First-principles data

Q: What does r²SCAN+rVV10 give for SiAsH [P3m1, no. 156]?
A: The volume of the conventional unit cell is 57.96 Å³ and the number of atoms in the cell is 3.

Task: estimate the r²SCAN result for PdSi₆ [C2/m, no. 12].
Answer: volume of the conventional unit cell (Z = 20) 2635 Å³

Q: What does GGA-PBE give for GaAlO₃ [R3̄c, no. 167]?
A: The volume of the conventional unit cell (hexagonal axes, 30 atoms) is 286.9 Å³.

Task: estimate the SevenNet-l3i5 (machine-learned potential) result for Cu₂Ga₂Se₃Te [C2, no. 5].
Answer: volume of the conventional unit cell 383.1 Å³ and number of atoms in the cell 16

Q: What does MACE-MPA-0 (machine-learned potential) give for Pt₄AlGa₃Ge₄ [P4̄3m, no. 215]?
A: The volume of the conventional unit cell (12 atoms) is 216.2 Å³.

Q: What does r²SCAN+rVV10 give for Cs(OF₂)(PF₆) [P1̄, no. 2]?
A: The volume of the conventional unit cell (Z = 4) is 670.1 Å³.

Task: estimate the PET-OMat-S (machine-learned potential) result for CsRbV2N4 [F-43m].
Answer: volume of the conventional unit cell 585.3 Å³ and number of formula units Z 4

Q: What does rVV10 give for TiWSTe3 [Cm]?
A: The volume of the conventional unit cell (Z = 2) is 304.4 Å³.

Q: What does PET-OMat-S (machine-learned potential) give for CuMn₇C₂ [P4/mmm, no. 123]?
A: The volume of the conventional unit cell (10 atoms) is 109.3 Å³.

Q: What does r²SCAN give for TiMo₂N [P4/nmm, no. 129]?
A: The volume of the conventional unit cell is 102.1 Å³ and the number of formula units Z is 2.

Q: What does PBE+D3(BJ) give for TiSSe [P3m1, no. 156]?
A: The volume of the conventional unit cell (Z = 1) is 58.07 Å³.

Task: estimate the r²SCAN result for Ti9C2O4 [P-3c1].
Answer: volume of the conventional unit cell (30 atoms) 340.5 Å³

Task: estimate the MACE-MPA-0 (machine-learned potential) result for In₃PAs₂ [I4̄m2, no. 119].
Answer: volume of the conventional unit cell (12 atoms) 343.5 Å³

Q: What does GGA-PBE give for Ag₄In₃Sn [Pmm2, no. 25]?
A: The volume of the conventional unit cell (Z = 1) is 176.8 Å³.

Task: estimate the r²SCAN result for anti-Th3P4-type Sm₄Bi₃.
Answer: volume of the conventional unit cell 875.8 Å³ and number of formula units Z 4

Task: estimate the r²SCAN result for SrZn2Ag3 [P6/mmm].
Answer: volume of the conventional unit cell (6 atoms) 121.7 Å³